Simulation summary

Compound  Space group  Method  Remark  Result
ordered Ba₀.₅Ca₀.₅ZnPb  P3̄m1  r2SCAN  -  crystal density 6.982 g/cc; nearest-neighbor distance averaged over all atoms 2.992 Å; lattice parameter along the a axis 4.772 Å; lattice parameter c 8.715 Å; average nearest-neighbor distance at the 3-coordinate Pb site 2.792 Å
Pt₃PbSn₅  Imm2  r2SCAN  -  crystal density 11.03 g/cc; formation energy with respect to competing phases 33 meV per atom; cohesive energy 4.42 eV per atom; density of states at the Fermi energy 0.33 per eV per atom
SnIrTeSe₆  P2/m  r2SCAN+rVV10  -  crystal density 6.90 g/cc; formation energy with respect to competing phases 40 meV per atom; cohesive energy 3.57 eV per atom; density of states at the Fermi energy 0.41 per eV per atom
amorphous Ti-Bi-Nb-O (cation ratio Ti:Bi:Nb = 42:33:25)  -  r2SCAN+rVV10  a learned potential made the glass  volumetric mass density 5.97 g/cc
amorphous Si60Y24Al16 oxide  -  a learned potential  -  density (d) 3.018 g/cc; total atom concentration 71.368 atoms/nm³; mean coordination of the cations 4.608
CsCdP  P4/nmm  r2SCAN  -  crystal density 5.10 g/cc; formation energy with respect to competing phases -59 meV per atom; cohesive energy 2.19 eV per atom
Ag₂CuGa₂  I4mm  r2SCAN  -  crystal density 8.815 g/cc; nearest-neighbor distance averaged over all atoms 2.617 Å; lattice parameter along the a axis 3.374 Å; lattice parameter c 13.86 Å; avg. 1NN shell distance (Ga site) 2.859 Å
Li2ZrWO6  R3  r2SCAN  -  crystal density 5.96 g/cc; formation energy with respect to competing phases 48 meV per atom; cohesive energy 6.16 eV per atom
Zr₃O₇  P1̄  r2SCAN+rVV10  -  crystal density 5.27 g/cc; cohesive energy 7.18 eV per atom
hexagonal InGaO3  P63/mmc  r2SCAN  -  crystal density 6.69 g/cc; formation energy with respect to competing phases -2 meV per atom; cohesive energy 4.69 eV per atom
amorphous W60Si40  -  r2SCAN  a learned potential made the glass  mass per unit volume 13.586 g/cc; mean coordination number 12.06; average bond length d_avg 2.766 Å; ΔEf 0.116 eV per atom
BaLa₁₂Sn₂MoO₂₄  P1̄  r2SCAN  -  crystal density 5.99 g/cc; formation energy with respect to competing phases 120 meV per atom; cohesive energy 6.45 eV per atom